When titanium dioxide-B (sheared by +2.25% between the [001] and [010] axes) is calculated with HSE06 hybrid DFT, the computed band gap is 4.37 eV. Experiment gives unstrained TiO2 (bronze, TiO2(B), C2/m) a band gap of 3.15 eV.